First-principles data

| Compound | Symmetry | Method | dip position in the reflection spectrum [nm] | Reflectivity at the dip [%] |
|---|---|---|---|---|
| CaCo2N2 | I4/mcm | r2SCAN | 650 | 42 |
| Sr3Ni4As4 | No. 71 | r2SCAN | 600 | 40 |
| Ga2GeSb | I-42d | r²SCAN+rVV10 | 630 | 16 |
| Sr2PdAu3 | No. 25 | r2SCAN | 460 | 37 |